Simulation summary

orthorhombic Ge2 Na1 Pt5 (Immm) by r²SCAN => Na-site Vzz 0.65 ×10²¹ V/m², (Vxx − Vyy)/Vzz at the Na site 0.29, absolute value of eQV_zz/h at the sodium nucleus 1.63 MHz, highest Na NQR frequency 0.828 MHz, Ge-site Vzz 10.2 ×10²¹ V/m², (Vxx − Vyy)/Vzz at the Ge site 0.73
rhombohedral S2 Sc3 (R3̄m), +2.4% uniaxial strain along [0001], other dimensions held by HISS => density of states within about 0.2 eV of the Fermi energy 0.526 states/eV per atom
BaMg2As2O8 (R-3) by r²SCAN+D3(BJ)-ATM => formation energy -2.39 eV per atom
In0.3125Ga0.6875P/In0.4375Al0.5625P on GaAs(001) by HSE06 + SOC => conduction band lineup (In₀.₄₃₇₅Al₀.₅₆₂₅P measured from In₀.₃₁₂₅Ga₀.₆₈₇₅P) -0.155 eV, valence band lineup (In₀.₃₁₂₅Ga₀.₆₈₇₅P measured from In₀.₄₃₇₅Al₀.₅₆₂₅P) 0.371 eV, calculated band gap of In₀.₃₁₂₅Ga₀.₆₈₇₅P 1.960 eV, calculated band gap of In₀.₄₃₇₅Al₀.₅₆₂₅P 2.177 eV
tetragonal Cr2 Si2 Tm1 (I4/mmm) by r²SCAN => ratio of absorption cross-section to particle volume for a small sphere suspended in water at wavelengths of 400 to 700 nm 12 μm²/μm³, ratio of absorption cross-section to particle volume for a small sphere suspended in water at wavelengths of 700 to 1350 nm 4.9 μm²/μm³
triclinic Cl2 Li1 (P1̄) by r²SCAN+rVV10 => hole eff. mass (21° from [110]) 1.0 m_e, hole effective mass at 10 degrees from the crystallographic c direction 2.0 m_e, hole eff. mass (5° from [11̄0]) 26 m_e
monoclinic In2 Pd8 V1 (C2/m) by r²SCAN => mean Bader atomic volume of vanadium 10.5 Å3, mean Bader atomic volume of palladium 16.5 Å3, mean Bader atomic volume of indium 14.9 Å3
monoclinic Cr1 F8 Sc2 (C2/m), (110) surface plane, 5.1 Å film by r²SCAN => maximum site-projected spin moment 3.268 μB